Calculated properties

Calculations on Ti3Mo2Ga3H (space group P63/mcm) with r²SCAN yield a volume of the conventional unit cell of 258.5 Å³ and a number of atoms in the cell of 18.
Calculations on ordered Hg0.5Zn0.5S (space group Pna21) with PBEsol yield a unit-cell volume (16 atoms) of 352.1 Å³.
With PET-MAD-S 1.6 (machine-learned potential), we obtain for Sn3Ge5Si6 (space group Cm) a volume of the unit cell of 665.5 Å³ and a number of atoms in the cell of 28.
Calculations on Na2YBiO4 (space group P2/m) with SevenNet-l3i5 (machine-learned potential) yield a unit cell volume (8 atoms) of 119.1 Å³.
With r²SCAN, we obtain for Mo2Ge3 (space group C2/m) a unit cell volume (Z = 2) of 153.3 Å³.
Calculations on HfCl4 (space group P2/c) with PET-MAD-S 1.6+D3(BJ) (machine-learned potential) yield a unit-cell volume of 272.1 Å³, a number of atoms in the cell of 10 and a volume per atom of 27.21 Å³.
Calculations on CaSnO3 (space group R-3) with PBEsol yield a unit cell volume (hexagonal axes) of 401.3 Å³, a number of formula units Z of 6 and a volume per atom of 13.38 Å³.
Calculations on Fe2CoNi5 (space group I4/mmm) with r²SCAN yield a cell volume of 173.1 Å³ and a number of atoms in the cell of 16.
With MACE-MPA-0+D3(BJ) (machine-learned potential), we obtain for CdSnSiO5 (space group C2/c) a unit cell volume (Z = 4) of 395.3 Å³.
Calculations on Lu3PbC (space group Pm-3m) with MACE-MPA-0 (machine-learned potential) yield a volume of the conventional unit cell of 110.2 Å³, a number of atoms in the cell of 5 and a volume per atom of 22.05 Å³.
Calculations on WSnS3Se (space group Imm2) with r²SCAN+SOC yield a volume of the conventional unit cell of 560.8 Å³ and a number of formula units Z of 4.
Calculations on SmTbN2 (space group R-3m) with r²SCAN yield a unit-cell volume (hexagonal axes, Z = 3) of 186.5 Å³ and a volume per atom of 15.54 Å³.
With PET-OMat-S (machine-learned potential), we obtain for CuZr (space group Pm-3m) a conventional cell volume (2 atoms) of 34.80 Å³.
With CHGNet 0.3.0+D3(BJ) (machine-learned potential), we obtain for ordered Sn0.5Ge0.5O2 (space group P-421m) a volume of the conventional unit cell of 131.4 Å³ and a number of atoms in the cell of 12.
With r²SCAN+rVV10, we obtain for Cs2TlCaCl5 (space group P4/mmm) a volume of the conventional unit cell of 318.9 Å³ and a number of formula units Z of 1.
With PET-MAD-S 1.6 (machine-learned potential), we obtain for ZrTaNb4N6 (space group Cm) a conventional cell volume (24 atoms) of 267.6 Å³ and a volume per atom of 11.15 Å³.
With r²SCAN, we obtain for NbFePtPd (space group I-4m2) a unit cell volume (Z = 2) of 119.2 Å³.
With r²SCAN, we obtain for InGaNAs (space group Pm) a conventional cell volume (12 atoms) of 226.6 Å³.
Calculations on In2GaAlO6 (space group Cm) with LDA yield a unit cell volume (20 atoms) of 219.3 Å³ and a volume per atom of 10.97 Å³.
Calculations on Cu4Si3 (space group Amm2) with r²SCAN yield a volume of the unit cell (Z = 22) of 2133 Å³.
Calculations on BeAl2SiN4 (space group C2221) with r²SCAN yield a cell volume of 310.4 Å³ and a number of formula units Z of 4.
Calculations on KHfTiN3 (space group I4mm) with r²SCAN yield a conventional cell volume (12 atoms) of 168.4 Å³.
Calculations on CdI3 (space group C2) with PBEsol yield a unit cell volume (16 atoms) of 689.1 Å³.
Calculations on InTaN2F2 (space group P-4m2) with PBE yield a cell volume V (Z = 1) of 71.68 Å³.